CsCrH4 [C2/m] was studied in r2SCAN meta-GGA, where its energy offset ΔE to the next same-spin valence band equals 1.19 eV.
WCoO3F2 [Cmcm, No. 63] was studied in r²SCAN+U, where its energy offset ΔE to the next same-spin valence band equals 0.00 eV.
Within r²SCAN+rVV10, U2YRb3Se6 [C2/m, No. 12] is found to have an energy offset ΔE to the next same-spin valence band of 0.00 eV.
FeAg2GeS4 [I-4, No. 82] was studied in r2SCAN meta-GGA, where its energy offset ΔE to the next same-spin valence band equals 0.49 eV.
Within r2SCAN meta-GGA, Ra2YbBiO6 [Fm-3m] is found to have an energy offset ΔE to the next same-spin valence band of 0.00 eV.
Na3OsO6H2 [P2_1/m, No. 11] was studied in r2SCAN meta-GGA, where its energy offset ΔE to the next same-spin valence band equals 0.00 eV.
KNa2CeCl8 [P2/m] was studied in r²SCAN+rVV10, where its energy offset ΔE to the next same-spin valence band equals 0.46 eV.
Np2MnNa2S6 [C2/m, No. 12] was studied in r2SCAN meta-GGA, where its energy offset ΔE to the next same-spin valence band equals 0.23 eV.